Computed values

According to r2SCAN+rVV10, trigonal MoAg₂Br₆ (space group #163) has a volume of 26.8 Å^3/atom.